NiAs-type magnesium telluride, I-on-Te substitution (I$_{\mathrm{Te}}$) | r2SCAN+rVV10 with HSE06 band edges | transition level above valence band (+1/0) 1.50 eV | transition level below conduction band (+1/0) 0.01 eV